First-principles data

We ran r2SCAN meta-GGA on HfMnFe$_{2}$Co$_{4}$ (space group P4/mmm, #123) and found that its total spin moment per formula unit is 14.93 μB. We ran DFT (PBEsol) on Gd$_{2}$SbO$_{2}$ (space group I4/mmm, #139) (remark: other calculations of this phase find no net moment) and found that its total magnetic moment per formula unit is 13.95 μB. We ran r²SCANh on Ca$_{2}$ZnMn$_{2}$(CN$_{2}$)$_{5}$ (space group C2/m, #12) and found that its net moment per formula unit is 0.00 μB. We ran r²SCAN+U on LiFeCrVO7 (space group P1) and found that its magnetic moment per formula unit is 0.00 μB. We ran HSE06 hybrid DFT on CsNaMnH$_{6}$ (space group F-43m, #216) (remark: another spin order may be lower) and found that its magnetic moment is 3.00 μB/formula unit. We ran r²SCAN+rVV10 on La$_{2}$SeI$_{4}$ (space group C2/m, #12) and found that its magnetic moment per formula unit is 0.00 μB. When Co$_{3}$SiH (space group Pm-3m, #221) is calculated with r2SCAN meta-GGA, the magnetic moment is 0.00 μB/formula unit. When Y$_{2}$IrO$_{5}$ (space group C2/m, #12) is calculated with r2SCAN meta-GGA (remark: the magnetic order is undecided), the magnetic moment is 1.00 μB/formula unit. When Co4PtFe (space group Pmm2) is calculated with BEEF-vdW (remark: another spin order may be lower), the magnetic moment is 9.92 μB/formula unit. We ran r2SCAN meta-GGA on Sr$_{6}$CaSn(BO$_{3}$)$_{6}$ (space group R-3, #148) and found that its net moment per formula unit is 0.00 μB. We ran r2SCAN meta-GGA on ScNi$_{3}$ (space group R-3m, #166) and found that its net magnetic moment is 0.67 μB per formula unit. When Mg$_{2}$Sb$_{2}$Te$_{5}$ (space group P-3m1, #164) is calculated with rev-vdW-DF2, the total moment μ$_{tot}$ is 0.00 μB per formula unit.